Simulation summary

According to vdW-DF2, inverse spinel CoFe2O4 (Imma) (remark: in the model cell's axes, which needn't be the real crystal's) has a stiffness matrix element C11 of 238 GPa, a stiffness matrix element C12 of 106 GPa, a stiffness matrix element C13 of 126 GPa, a stiffness matrix element C33 of 222 GPa, a stiffness matrix element C44 of 60.7 GPa and a stiffness matrix element C66 of 43.2 GPa.